With r2SCAN, we obtain for Rh₅CoW₂ in Amm2 a bulk modulus of 295 GPa. With r2SCAN, we obtain for Ga₆Au₃Ba₂ in P6̄2m a wavelength (dip in reflectance) of 470 nm and a reflectance (dip in reflectance) of 50 %. With r2SCAN, we obtain for Ga₃Co₄Ta in I4/mmm a shear modulus of 97.9 GPa, a Young's modulus of 252 GPa, a Poisson ratio of 0.29, a density of 10.6 g/cm³, a hydrostatic bulk modulus of 199 GPa and a universal anisotropy index of 0.30. Calculations on PuZnCa₂O₆ in P2₁/c with r2SCAN+U yield a formation energy of -2.76 eV per atom. Calculations on GaGeAsS in P3m1 with r2SCAN+rVV10 yield a quadrupole coupling size (Ge) of 18.2 MHz, a highest NQR line (Ge) of 3.03 MHz, a field gradient Vzz (As) of -9.07 ×10²¹ V/m², a field gradient's asymmetry (As) of 0.00, a quadrupole coupling size (As) of 68.2 MHz and a highest NQR line (As) of 34.1 MHz. Calculations on C₂₀H₁₄ClFeNO₂ in P1̄ with r2SCAN+rVV10 yield an energy above hull of 272 meV/atom, a cohesive energy of 5.28 eV/atom and a density of 1.69 g/cm³. With HSE06 + SOC, we obtain for mobile holes (h⁺) in TiSrGe₂O₇ in C2 a Seebeck coefficient at 300 K (doping 1e+18 per cm³) of 653 μV/K, a Seebeck coefficient at 300 K (doping 1e+19 per cm³) of 456 μV/K, a Seebeck coefficient at 300 K (doping 1e+20 per cm³) of 263 μV/K and a Seebeck coefficient at 300 K (doping 1e+21 per cm³) of 114 μV/K. Calculations on Ni2Si in Pnma with rev-vdW-DF2 yield a bulk modulus of 197 GPa. When Ni2Si (Pnma) is measured, the bulk modulus is 147 GPa (orthorhombic Pbnm, x-ray diffraction). Calculations on Ca2MgAs2 in Cmc21 with r2SCAN+rVV10 yield an elastic constant (C44) of 30.0 GPa, an elastic constant (C55) of 41.4 GPa and an elastic constant (C66) of 39.8 GPa. With HSE06, we obtain for HgSrBaAs₂ in Cmc2₁ a calculated band gap of 0.71 eV. Calculations on cubic antiperovskite CuNi₃N (compare: elements) with PBEsol yield a volume in PBEsol of 10.00 Å³ per atom, a formation energy in PBEsol of -0.064 eV per atom and a largest moment on an atom in PBEsol of 0.00 μB. With r2SCAN+rVV10, we obtain for the (134) surface of Zn9Ga4Te11 in Pmm2 a surface energy of 0.50 J/m². Calculations on Ag3PO4 in R3c with r2SCAN yield an electron mass (in the ab plane) of 0.52 m_e and an electron mass (along c) of 0.63 m_e. Calculations on MgCaTe₂ in R3̄m with PET-OMAD-S (machine-learned potential) yield a lowest optical phonon at the zone centre (negative if imaginary) of 83.32 cm⁻¹, a mean lattice thermal conductivity at 300 K of 4.154 W/(m K), a lattice thermal conductivity across the c axis at 300 K of 3.931 W/(m K), a lattice thermal conductivity along the c axis at 300 K of 4.600 W/(m K) and a mean lattice thermal conductivity at 300 K with a single isotope of each element of 4.247 W/(m K). Calculations on non-crystalline Ga₀.₆₂Al₀.₃₈O₁.₅ with r2SCAN+rVV10 (remark: a learned potential made the glass) yield a density of 4.522 g/cm³, a Young's modulus of 136.798 GPa, a mean coordination of the cations of 4.612, a mean bond length of 1.863 Å and a formation energy of -2.462 eV/atom. With r2SCAN, we obtain for ZnBaF₆ in R3̄m a quadrupole coupling size (Zn) of 1.39 MHz, a highest NQR line (Zn) of 0.417 MHz, a field gradient Vzz (F) of 21.2 ×10²¹ V/m² and a field gradient's asymmetry (F) of 0.18.